Calculated properties

orthorhombic CaMg4Hg (Cmmm) / DFT-PBEsol / net magnetic moment 0.00 μB/formula unit
monoclinic Sc2Fe2GeSiC (Cm) / DFT (r2SCAN) / magnetic moment 0.00 μB per formula unit
V3O5F (C2/m) / r²SCAN+U / magnetic moment per formula unit 4.00 μB
tetragonal Na2HgSnSe4 (I-4) / r²SCAN+rVV10 / magnetic moment 0.00 μB per formula unit
cubic GdN3Se (Pm-3m) / DFT (r2SCAN) / total spin moment per formula unit 6.81 μB
trigonal MgNi2GaGe (P3m1) / DFT (r2SCAN) / total magnetic moment 0.00 μB per formula unit
hexagonal YN (P63/mmc) / r²SCANh / magnetic moment 0.00 μB per formula unit
tetragonal Ti5Te4 (I4/m) / DFT (r2SCAN) / net magnetic moment 0.00 μB/formula unit
tetragonal SrCe2S4 (I-42d) / DFT (r2SCAN) / magnetic moment 0.00 μB/formula unit
Nb6Mn6ZnGaSi4 (C2/m) / DFT (r2SCAN) / total spin moment 0.00 μB/formula unit
monoclinic RbSiHSe (C2/m) / r²SCAN+rVV10 / total magnetic moment 0.00 μB per formula unit
orthorhombic Li2ZnNiF7 (Ima2) / DFT (r2SCAN) / total magnetic moment 0.00 μB per formula unit
tetragonal MnCo5Ga2 (I4/mmm) / DFT (r2SCAN) / net magnetic moment 10.46 μB per formula unit
cubic TlI / r²SCAN+rVV10 / net moment per formula unit 0.00 μB
hexagonal MnPd3 (P63/mmc) / DFT (r2SCAN) / total magnetic moment 5.0 μB/formula unit
triclinic Zn7FeTa16N32 (P1) / DFT (r2SCAN) (remark: the magnetic order is undecided) / total spin moment 4.22 μB per formula unit
Ti3CAs (Cmcm) / DFT (r2SCAN) / net moment per formula unit 0.00 μB
cubic NaLi2Sb (Fm-3m) / r²SCANh / total magnetic moment 0.00 μB/formula unit
rhombohedral Cd3Mn3B4O12 (R3) / PBE+U (remark: another spin order may be lower) / net magnetic moment 4.99 μB per formula unit
tetragonal K5(O2)Br3 (P4/mbm) / r²SCAN+rVV10 / total magnetic moment 0.00 μB per formula unit
SrRuFeO6 (P-31c) / DFT-PBEsol (remark: doubtful: a reported test of magnetic order or of stability may not show what is said of it) / total spin moment per formula unit 0.04 μB
trigonal Mn2C (P-31m) / DFT (r2SCAN) / total spin moment 5.27 μB per formula unit
monoclinic Sr2BeO3 (C2/c) / DFT (r2SCAN) / magnetic moment 0.00 μB/formula unit
La2Pt4Bi (P4/mmm) / DFT-PBE / total magnetic moment 0.00 μB/formula unit